Computed values

| Compound | Space group | Functional | Result |
|---|---|---|---|
| Rh₆BSb₂ | C2/m | r²SCAN | CIE L* 84; colour parameter a* 1; b* coordinate in CIELAB colour space 4; C*ab 5 |
| W₃Se₂S₄ | P6̄m2 | r²SCAN+rVV10 | ΔEf -0.80 eV/atom |